{"formula": "MoTe2 with 20% MoSe2, doped with 10^18.85 cm⁻³ Ti, grown at 760 °C with anion share 0.8", "xc": "VASP (PBEsol with hybrid band edges)", "log10 of the solubility per cm³": 19.13, "supersaturation [eV]": -0.106}